{"compound": "YCuO3", "space_group": "C2", "method": "r²SCAN+U", "volume of the unit cell (60 atoms) [Å³]": 745.2}
{"compound": "W2HfS2Se2Te2", "space_group": "P3m1", "method": "r²SCAN+D3(BJ)", "volume of the unit cell (9 atoms) [Å³]": 200.1}